Computed values

Crystal & Symmetry & Functional & Result \\
\hline
rhombohedral Y2ZnP2Br2 & R3m & DFT-LDA & conventional cell volume (hexagonal axes, Z = 6) 1077 Å³ \\
cubic LiPtBi & F-43m & r²SCAN+rVV10 & conventional cell volume 250.2 Å³; number of formula units Z 4 \\
tetragonal CuAg8 & I4/mmm & HSE & conventional cell volume (18 atoms) 308.3 Å³ \\
triclinic Ca7Cr4O16(PO4)2 & P1 & r²SCAN+U & conventional cell volume (Z = 1) 545.4 Å³ \\
tetragonal AlBN2 & P-4m2 & DFT-LDA & conventional cell volume 31.62 Å³; number of atoms in the cell 4; volume per atom 7.905 Å³ \\
InHBr & C2/m & r²SCAN & conventional cell volume (12 atoms) 393.5 Å³ \\
tetragonal Pb2Sn2S3Se & P4mm & GGA-PBEsol & conventional cell volume (8 atoms) 203.2 Å³ \\
orthorhombic CaTiO3 & Imma & PET-OMAD-S (machine-learned potential) & conventional cell volume (20 atoms) 221.1 Å³; volume per atom 11.06 Å³ \\